Calculated properties

Crystal & Symmetry & Method & Result \\
\hline
C$_{4}$H$_{14}$N$_{2}$O$_{10}$Te$_{2}$V$_{2}$ & #14 & r²SCAN+U+rVV10 & effective electron mass in the c direction 6.7 m₀; electron effective mass m$_{e}$* along the b direction 16 m₀ \\
CsLaTeS & #160 & r²SCAN+rVV10 & in-plane (ab) electron effective mass 0.56 m₀; effective electron mass in the c direction 0.66 m₀ \\
C$_{10}$H$_{18}$O$_{4}$Pb & #2 & r²SCAN+rVV10 & effective mass of electrons at an angle of 19° to the crystallographic a axis 1.6 m₀; electron effective mass at 19° from the normal to the ac plane 3.2 m₀ \\
KYHP$_{3}$O$_{10}$ & #2 & r²SCAN & effective mass of electrons at an angle of 9° to the crystallographic c axis 0.51 m₀; effective mass of electrons at an angle of 14° to the crystallographic b axis 0.54 m₀; effective electron mass at 13° to the a* axis 0.61 m₀ \\
BaGeTeO$_{6}$ & #149 & r²SCAN & in-plane (ab) electron effective mass 0.46 m₀; effective electron mass in the c direction 0.68 m₀ \\
CaSF & #64 & r²SCAN & effective electron mass in the c direction 0.41 m₀; electron effective mass m$_{e}$* along the b direction 0.42 m₀; electron m* (∥ a) 36 m₀ \\
Ag$_{2}$BeSnSe$_{4}$ & #121 & r²SCAN+rVV10 & in-plane (ab) electron effective mass 0.064 m₀; effective electron mass in the c direction 0.26 m₀ \\
NdCoH$_{6}$ & #166 & r²SCAN & in-plane (ab) electron effective mass 0.66 m₀; effective electron mass in the c direction 0.69 m₀ \\
GdMn$_{3}$V$_{4}$O$_{12}$ & #148 & r²SCAN+U & in-plane (ab) electron effective mass 2.6 m₀; effective electron mass in the c direction 2.0 m₀ \\
C$_{10}$H$_{7}$Br$_{3}$N$_{2}$O & #2 & r²SCAN+rVV10 & effective electron mass at 11° to the [111] direction 2.3 m₀; effective electron mass at 5° to the [01$\bar{1}$] direction 9.1 m₀; effective mass of electrons at an angle of 26° to the crystallographic a axis 21 m₀ \\
C$_{12}$H$_{14}$Cl$_{2}$ & #14 & r²SCAN+rVV10 & electron effective mass m$_{e}$* along the b direction 0.92 m₀; electron effective mass at 4° from c* 1.4 m₀; effective mass of electrons at an angle of 4° to the crystallographic a axis 3.0 m₀ \\
Ta$_{3}$O$_{6}$N & #8 & r²SCAN & electron effective mass m$_{e}$* along the b direction 0.47 m₀; effective mass of electrons at an angle of 17° to the crystallographic c axis 1.1 m₀; effective electron mass at 17° to the a* axis 3.3 m₀ \\
SrHf$_{7}$O$_{15}$ & #2 & r²SCAN & effective mass of electrons at an angle of 6° to the crystallographic a axis 12 m₀; effective electron mass at 26° to the [011] direction 40 m₀ \\
GeOSe & I212121 & r²SCAN & electron m* (∥ a) 0.32 m₀; electron effective mass m$_{e}$* along the b direction 0.40 m₀; effective electron mass in the c direction 0.44 m₀ \\
Mn$_{4}$(PO$_{4}$)$_{3}$ & #2 & r²SCAN+U & electron effective mass along [101] 4.7 m₀ \\
stannite-type Cu$_{2}$CdSnTe$_{4}$ & - & r²SCAN+rVV10 & in-plane (ab) electron effective mass 0.17 m₀; effective electron mass in the c direction 0.20 m₀ \\
Fe$_{2}$Cr(PO$_{4}$)$_{3}$ & #167 & r²SCAN+U & in-plane (ab) electron effective mass 8.8 m₀; effective electron mass in the c direction 3.6 m₀ \\
C$_{16}$H$_{11}$NO & #2 & r²SCAN+rVV10 & effective mass of electrons at an angle of 4° to the crystallographic c axis 0.73 m₀; effective mass of electrons at an angle of 19° to the crystallographic b axis 16 m₀ \\
calcium titanium sulfide & #1 & r²SCAN & effective mass of electrons at an angle of 6° to the crystallographic a axis 0.49 m₀; effective mass of electrons at an angle of 8° to the crystallographic b axis 2.8 m₀; electron effective mass at 2° from c* 31 m₀ \\
MgCd$_{2}$Se$_{3}$ & #44 & r²SCAN+rVV10 & electron m* (∥ a) 0.15 m₀; electron effective mass m$_{e}$* along the b direction 0.16 m₀; effective electron mass in the c direction 0.16 m₀ \\
CsK$_{2}$AsS$_{4}$ & #121 & r²SCAN+rVV10 & in-plane (ab) electron effective mass 1.1 m₀; effective electron mass in the c direction 0.82 m₀ \\
β-manganese dioxide & #136 & r²SCAN+U & in-plane (ab) electron effective mass 0.29 m₀; effective electron mass in the c direction 1.7 m₀ \\
NaBeH$_{3}$ & #14 & r²SCAN & effective mass of electrons at an angle of 2° to the crystallographic a axis 0.67 m₀; electron effective mass m$_{e}$* along the b direction 1.3 m₀; electron effective mass at 2° from c* 2.6 m₀ \\
hexabromodisilane & #12 & r²SCAN+rVV10 & effective electron mass at 4° to the a* axis 0.82 m₀; electron effective mass m$_{e}$* along the b direction 0.91 m₀; effective mass of electrons at an angle of 4° to the crystallographic c axis 1.8 m₀ \\